Simulation summary

At the r2SCAN meta-GGA level, orthorhombic ErNiGa [#62] shows a Tc for a Coulomb pseudopotential of 0.10 with 4f moments neglected of 1.2 K and a Tc for a Coulomb pseudopotential of 0.16 with 4f moments neglected of 0.35 K.

At the r2SCAN meta-GGA level, hexagonal HoCuGe [#186] shows a Tc for a Coulomb pseudopotential of 0.10 with 4f moments neglected of 0.00 K and a Tc for a Coulomb pseudopotential of 0.16 with 4f moments neglected of 0.00 K.